First-principles data

Pd₂N₂F₃ in C2/m; r2SCAN+rVV10; average partial charge on palladium by Bader partitioning 1.02 e; average partial charge on nitrogen by Bader partitioning -0.06 e; average partial charge on fluorine by Bader partitioning -0.64 e
calcium zirconium trioxide in P4/mbm; r2SCAN; electron band mass 0.58 m_0